DFT results

MACE-MPA-0+D3(BJ) (machine-learned potential) run on tetradymite-type Sb2SeTe2 finished: unit cell volume (hexagonal axes) = 447.3 Å³, number of formula units Z = 3, volume per atom = 29.82 Å³
r²SCAN+U run on perovskite PuCrO3 finished: unit cell volume (20 atoms) = 230.0 Å³, volume per atom = 11.50 Å³
r2SCAN run on europium platinum titanium telluride (EuPtTiTe5) [P21/m, No. 11] finished: conventional cell volume = 476.5 Å³, number of formula units Z = 2
rev-vdW-DF2 run on In3B4N4P3 [R3m, No. 160] finished: volume of the conventional unit cell (hexagonal axes) = 538.9 Å³, number of atoms in the cell = 42
PBEsol run on InTlBr2Cl [P1, No. 1] finished: unit cell volume = 337.8 Å³, number of atoms in the cell = 10, volume per atom = 33.78 Å³
PET-OMat-S (machine-learned potential) run on La2Ir2Zn intermetallic [Immm, No. 71] finished: volume of the unit cell (10 atoms) = 222.7 Å³
r2SCAN run on TiRuNi2 intermetallic [P4/mmm, No. 123] finished: unit cell volume = 49.16 Å³, number of atoms in the cell = 4
HSE06 run on TiV2 intermetallic [I4/mmm, No. 139] finished: cell volume V = 87.22 Å³, number of formula units Z = 2